With r²SCAN and r²SCAN+rVV10, we obtain for Ag1 Br1 Hg1 S1 (No. 51) (remark: has imaginary modes) an ion-clamped dielectric constant of 5.46, a real part of the refractive index of 2.34, a n_max − n_min of 0.057, a reflectivity below the band gap of 0.160, an electronic polarizability of 14.9 Å³ per formula unit and a highest polar LO phonon frequency of 345 1/cm.